{"formula": "trigonal BiGaTeO6", "sg": "P312", "case": "Bi monovacancy, in the growth limit that most favours this defect", "xc": "r2SCAN with HSE06 band edges", "midgap formation energy [eV]": 2.92}